Computed values

cubic Fr2I6LiYb [No. 225]; r²SCAN+rVV10; conventional cell volume (Z = 4): 1666 Å³
rhombohedral AgBa2Si [No. 160]; optB86b-vdW; conventional cell volume (hexagonal axes): 467.6 Å³; number of formula units Z: 3
monoclinic BrPZn2 [No. 3]; SevenNet-l3i5 (machine-learned potential); cell volume: 270.5 Å³; number of atoms in the cell: 12
monoclinic Ga2In2Se3Te [No. 8]; LDA; unit cell volume: 436.9 Å³; number of atoms in the cell: 16; volume per atom: 27.30 Å³
tetragonal F12KMn2Rb3 [No. 115]; PBE+U; unit-cell volume: 320.8 Å³; number of atoms in the cell: 18
HfMo [Fd-3m]; HSE06; unit cell volume (16 atoms): 288.8 Å³
orthorhombic Cu4STe3 [No. 31]; r²SCAN+rVV10; unit cell volume: 356.6 Å³; number of formula units Z: 2; volume per atom: 22.29 Å³
HgCd2Se3 [Cc]; r2SCAN; cell volume (24 atoms): 697.8 Å³
tetragonal Al4GaPt [No. 123]; rev-vdW-DF2; unit cell volume (Z = 1): 107.1 Å³
cubic tetrabromosilane [No. 217]; r²SCAN+D3(BJ) (remark: doubtful: two programs disagree under rev-vdW-DF2); unit cell volume: 388.7 Å³; number of formula units Z: 2; volume per atom: 38.87 Å³
tetragonal Mn2NaOP [No. 99]; r2SCAN; unit cell volume (Z = 1): 86.75 Å³; volume per atom: 17.35 Å³
AsTe2 [C2/m]; PET-OMat-S (machine-learned potential); unit-cell volume (12 atoms): 360.8 Å³
orthorhombic CoFe2Mn [No. 47]; MEAM (force field); cell volume: 46.41 Å³; number of atoms in the cell: 4
tetragonal Ba3LaO12Ti4 [No. 123]; r²SCAN+U; cell volume (Z = 1): 252.8 Å³
cubic germanium monotelluride [No. 225]; rev-vdW-DF2; volume of the conventional unit cell (8 atoms): 216.0 Å³
hexagonal Si3Y5 [No. 193]; rev-vdW-DF2; unit-cell volume: 388.5 Å³; number of atoms in the cell: 16
rhombohedral Mg2STe3Zn2 [No. 160]; GAM; volume of the conventional unit cell (hexagonal axes): 735.4 Å³; number of formula units Z: 3
trigonal HgMgS2 [No. 156]; rMS-RPBEl; unit cell volume: 100.2 Å³; number of formula units Z: 1; volume per atom: 25.05 Å³
tetragonal Ba2HfNbO6 [No. 123]; MACE-MPA-0 (machine-learned potential); unit cell volume: 146.3 Å³; number of atoms in the cell: 10
AlVO4 [Fd-3m]; HSE06; unit cell volume: 520.9 Å³; number of atoms in the cell: 48
rhombohedral CaMgOS [No. 160]; PBE; conventional cell volume (hexagonal axes, Z = 3): 194.5 Å³; volume per atom: 16.21 Å³
CsKCa2Sb2 [Pmmm]; PBEsol; unit cell volume: 264.9 Å³; number of formula units Z: 1; volume per atom: 44.16 Å³
tetragonal As2Ga2InP [No. 119]; LDA; cell volume V (12 atoms): 276.3 Å³
rhombohedral CHfSiTa [No. 160]; r2SCAN; unit-cell volume (hexagonal axes, 12 atoms): 176.3 Å³; volume per atom: 14.69 Å³